Computed values

DFT-r2SCAN predicts that PdPb2 [I4/mcm] has a magnetic moment per atom of 0.00 Bohr magnetons per atom.
DFT-r2SCAN predicts that HfTiRu2 [P4/mmm] has a magnetic moment per atom of 0.00 Bohr magnetons per atom.
DFT-r2SCAN gives Zr₄GeP₃ [Pm3̄m, No. 221] a magnetic moment per atom of 0.00 Bohr magnetons per atom.
r2SCAN+U gives KNi2CoO6 [C2/m] a magnetic moment per atom of 0.00 Bohr magnetons per atom.
r2SCAN+rVV10 gives SiAsH [Cmc2₁, No. 36] a magnetic moment per atom of 0.00 Bohr magnetons per atom.
DFT-r2SCAN predicts that Fe₂MnGa [R3̄m, No. 166] (remark: the magnetic order is undecided) has a magnetic moment per atom of 2.08 Bohr magnetons per atom.
DFT-r2SCAN predicts that Li₂NiMn₃O₈ [R3̄m, No. 166] has a magnetic moment per atom of 0.50 Bohr magnetons per atom. When LiNi0.5Mn1.5O4 (alloy, spinel) is measured, the saturation moment per atom is 0.469 μB (4.2 K).
DFT-r2SCAN predicts that Na₃AgC₄ [R3̄m, No. 166] has a magnetic moment per atom of 0.00 Bohr magnetons per atom.
DFT-r2SCAN predicts that Sr2FeTiO6 [P4/mbm] has a magnetic moment per atom of 0.39 Bohr magnetons per atom.
DFT-PBE gives K₂HgSiS₄ [I4̄, No. 82] a magnetic moment per atom of 0.00 Bohr magnetons per atom.
DFT-r2SCAN predicts that Na₄IrO₄ [I4/m, No. 87] has a magnetic moment per atom of 0.00 Bohr magnetons per atom.
r2SCAN+rVV10 predicts that fluorite-type rhodium dihydride has a magnetic moment per atom of 0.00 Bohr magnetons per atom.
DFT-PBE gives Fe₂Co₂PdPtNi₂ [Pmmm, No. 47] (2/2 superlattice) a magnetic moment per atom of 1.40 Bohr magnetons per atom.
DFT-r2SCAN predicts that SrPd₂AuAl₂ [Cmmm, No. 65] has a magnetic moment per atom of 0.00 Bohr magnetons per atom.
DFT (LDA) gives YRhGe [Pnma, No. 62] a magnetic moment per atom of 0.00 Bohr magnetons per atom.
r2SCAN+rVV10 predicts that sodium tin tribromide [P31c, No. 159] has a magnetic moment per atom of 0.00 Bohr magnetons per atom.